compound & space group & theory & VB1–VB2 splitting [eV] \\
\hline
Cs3Tb2TmS6 & C2/m & r²SCAN+rVV10 & 0.00 \\